| crystal | space group | system | theory | remark | result | experiment |
|---|---|---|---|---|---|---|
| ordered Cr3Sn0.5Ge0.5 | P-3m1, No. 164 | superlattice, 2/2 stacking | DFT-PBEsol | - | electronic density of states near the Fermi level (within about 0.4 eV) 1.193 states/eV per atom | - |
| nickel oxide NiO | I4/mmm, No. 139 | moments aligned in the same direction | DFT (LDA) | - | electronic density of states near the Fermi level (within about 0.4 eV) 1.010 states/eV per atom; largest atomic spin magnetic moment 0.005 μB; spin polarization near E_F -5.86 % | NiO (Fm-3m): ordered moment 1.8 μB (for Ni, neutron diffraction) |
| Sr4MgIn3 intermetallic | R-3m, No. 166 | - | DFT-HSE06 | - | electronic density of states near the Fermi level (within about 0.4 eV) 0.509 states/eV per atom; Hill shear modulus 18.17 GPa; Young's modulus (Voigt–Reuss–Hill average) 44.46 GPa; elastic constant C11 59.72 GPa; elastic constant C12 13.72 GPa; elastic constant C13 6.79 GPa | - |
| LaAu4Ga3 intermetallic | P4/mmm, No. 123 | - | DFT-HSE06 | - | electronic density of states near the Fermi level (within about 0.4 eV) 0.372 states/eV per atom | - |
| Gd3YCd12 intermetallic | P-6m2, No. 187 | - | DFT-PBEsol | - | electronic density of states near the Fermi level (within about 0.4 eV) 0.908 states/eV per atom; spin polarization near E_F -42.53 %; largest atomic spin magnetic moment 7.112 μB | - |
| orthorhombic perovskite SrMoO3 | Imma, No. 74 | (001) in-plane biaxial strain of -1.6% | EV93 | - | electronic density of states near the Fermi level (within about 0.4 eV) 0.394 states/eV per atom | - |
| Mo2V2S3Te5 | P3m1, No. 156 | neutral Te-on-S antisite defect (Te_S) (site 3 of 3), supercell size: 36 atoms | DFT-HSE06 | doubtful: the cells may be in different spin or electronic states, so their differences needn't come from the stated change | electronic density of states near the Fermi level (within about 0.4 eV) 0.136 states/eV per atom; spin polarization near E_F 4.77 %; net spin magnetisation per cell 6.538 μB; largest atomic spin magnetic moment 1.610 μB | - |
| Ti3Ta3C2N4 | P3m1, No. 156 | fixed Ti3V3C2N4 cell | DFT-HSE06 | - | electronic density of states near the Fermi level (within about 0.4 eV) 0.237 states/eV per atom | - |
| PtNb2S4Se2 | C2/m, No. 12 | neutral S vacancy (V_S) (next to 3 Nb), supercell size: 27 atoms | DFT-HSE06 | - | electronic density of states near the Fermi level (within about 0.4 eV) 0.195 states/eV per atom | - |
| Sc3Pt2Ag3 | P-62m | - | DFT-HSE06 | - | electronic density of states near the Fermi level (within about 0.4 eV) 0.479 states/eV per atom; Hill shear modulus 38.45 GPa; Young's modulus (Voigt–Reuss–Hill average) 102.2 GPa; elastic constant C11 158.0 GPa; elastic constant C12 83.72 GPa; elastic constant C13 74.56 GPa | - |
| NbB2F8 | C2/m, No. 12 | fixed VB2F8 cell | OFR2 | - | electronic density of states near the Fermi level (within about 0.4 eV) 0.688 states/eV per atom | - |
| strontium scandium antimonide SrScSb | I4/mmm, No. 139 | neutral Sb-on-Sc antisite defect (Sb_Sc), supercell size: 30 atoms | DFT-HSE06 | - | electronic density of states near the Fermi level (within about 0.4 eV) 0.524 states/eV per atom | - |
| AuCuIn2Sn4 intermetallic | P3m1, No. 156 | neutral Sn vacancy (V_Sn) (next to 3 Au and 3 Cu), supercell size: 32 atoms | optB86b-vdW | - | electronic density of states near the Fermi level (within about 0.4 eV) 0.492 states/eV per atom | - |
| CuAu-type NbIr | - | Nb-site Cr (Cr_Nb), 1 out of 16 | r²SCAN+rVV10 | - | electronic density of states near the Fermi level (within about 0.4 eV) 0.717 states/eV per atom | - |
| manganese aluminum germanide MnAl2Ge | Cmcm, No. 63 | NSP calculation | PBEsol+SOC | doubtful: the average over energy may be far from the value at the Fermi level itself, and can even change the other way | electronic density of states near the Fermi level (within about 0.4 eV) 0.593 states/eV per atom | - |
| ordered Hf0.375Ti0.625Si | Pm, No. 6 | Si-site Al (Al_Si) (site 7 of 8), 12.5% Al-doped | OFR2 | - | electronic density of states near the Fermi level (within about 0.4 eV) 0.420 states/eV per atom | - |
| scandium niobium oxide Sc5Nb2O12 | C2/m, No. 12 | (100)-plane biaxial strain: -1.5%, cell clamped out of plane | DFT-r2SCAN | - | electronic density of states near the Fermi level (within about 0.4 eV) 0.057 states/eV per atom; strain-induced change in total energy 6.606 meV per atom; mean in-plane stress (negative in compression) -6.394 GPa | - |
| YCu4Zn2 intermetallic | I4/mmm, No. 139 | neutral Y-on-Cu antisite defect (Y_Cu), supercell size: 28 atoms | DFT (LDA) | - | electronic density of states near the Fermi level (within about 0.4 eV) 0.394 states/eV per atom | - |
| Sb3AsAg4Se8 | R-3m, No. 166 | - | DFT-r2SCAN | - | electronic density of states near the Fermi level (within about 0.4 eV) 0.141 states/eV per atom; mixing energy relative to SbAgSe2 and AsAgSe2 in the R-3m structure 8.059 meV per atom | - |
| MoNi5 intermetallic | P-1, No. 2 | - | LDA (VWN) | - | electronic density of states near the Fermi level (within about 0.4 eV) 1.031 states/eV per atom | - |
| Hf3Nb3Sn2 | R-3 | 2 + 2 superlattice | r²SCAN+D3(BJ)-ATM | - | electronic density of states near the Fermi level (within about 0.4 eV) 0.939 states/eV per atom | - |
| ZrRuSi | Pnma | - | r²SCAN+SOC | - | electronic density of states near the Fermi level (within about 0.4 eV) 0.434 states/eV per atom | - |
| HfNb3WC5 | R3m | Ti substituting for Hf, 1 in 4 | r²SCAN-L | doubtful: the cells may differ in a second way, such as a distortion that only some of them made, so their differences needn't come from the stated change | electronic density of states near the Fermi level (within about 0.4 eV) 0.343 states/eV per atom | - |
| Ta4ZrNbW2Co4 | Amm2, No. 38 | - | mBEEF | - | electronic density of states near the Fermi level (within about 0.4 eV) 0.909 states/eV per atom | - |
| Cr3Si-type Nb3Pt | - | Pt-site Ta (Ta_Pt), 1 out of 8 | HSE03 | - | electronic density of states near the Fermi level (within about 0.4 eV) 0.812 states/eV per atom | - |
| TaTi intermetallic | P4/nmm, No. 129 | superlattice, 4/4 stacking | DFT-r2SCAN | - | electronic density of states near the Fermi level (within about 0.4 eV) 1.640 states/eV per atom | - |
| ZrSn2 intermetallic | I41/amd, No. 141 | - | DFT-PBEsol | - | electronic density of states near the Fermi level (within about 0.4 eV) 0.434 states/eV per atom | - |
| Mn2FeCo intermetallic | I-4m2, No. 119 | - | DFT-r2SCAN | doubtful | electronic density of states near the Fermi level (within about 0.4 eV) 0.647 states/eV per atom; spin polarization near E_F -21.43 %; largest atomic spin magnetic moment 3.002 μB | - |
| barium gold germanide BaAuGe | P63/mmc, No. 194 | - | DFT-HSE06 | - | electronic density of states near the Fermi level (within about 0.4 eV) 0.614 states/eV per atom | - |
| TaSi5CGe5 | P3m1, No. 156 | - | rSCAN | - | electronic density of states near the Fermi level (within about 0.4 eV) 0.369 states/eV per atom | - |
| NiCo2O4 | I41/amd | Al substituting for Ni, 1 in 4 | DFT-PBEsol | - | electronic density of states near the Fermi level (within about 0.4 eV) 0.531 states/eV per atom; spin polarization near E_F -53.16 %; net spin magnetisation per cell 5 μB; largest atomic spin magnetic moment 1.203 μB | - |
| Ti3Sn | Pm-3n | Sb substituting for Sn, 1 in 8 | DFT-r2SCAN | - | electronic density of states near the Fermi level (within about 0.4 eV) 1.422 states/eV per atom | - |